Hg2SnSTe2 [C2/m, #12] / r²SCAN / average distance from the Hg site to its 6 nearest neighbors: 3.049 Å